{"compound": "orthorhombic Mg5Pt6Ag", "space_group": "Immm", "method": "r2SCAN meta-GGA", "L* value": 82, "CIELAB a* (+ red, − green)": -1, "b* coordinate in CIELAB colour space": 4, "CIELAB chroma": 4}